NdCoSi3 (space group I4mm) by r²SCAN => density of states at the Fermi level 0.34 per eV per atom
CuIn₂AsS₂ (space group I-4m2) by Boltzmann equation in the hybrid HSE06 => fractional contribution of the wave-like channel to κph at T = 300 K (BTE, HSE06 force constants) 1.64 %, ratio of κL along the most conductive direction to that along the least conductive at 300 K (Boltzmann transport, HSE06) 1.21, phonon thermal conductivity κph in the direction where it is lowest, from the Boltzmann equation with HSE06 at 300 K 5.74 W/(m K), average frequency-normalised phonon broadening at 300 K at the HSE06 level 2.9 %, mean phonon thermal conductivity at 300 K from Boltzmann transport with the HSE06 hybrid functional 6.55 W/(m K)